Calculated properties

| crystal | symmetry | theory | result |
|---|---|---|---|
| Ag2Te2S | C2/m | DFT (r2SCAN) | unit cell volume 547.3 Å³; number of formula units Z 4; volume per atom 27.37 Å³ |
| ZrPd | P4/nmm | MS-B86bl | unit-cell volume (Z = 2) 74.53 Å³; volume per atom 18.63 Å³ |